{"formula": "tetragonal BaMnRhP2", "sg": "I-4m2, tetragonal", "xc": "MACE-MPA-0 (machine-learned potential)", "min. optical phonon freq. at Γ (imag. as negative) [1/cm]": 79.21}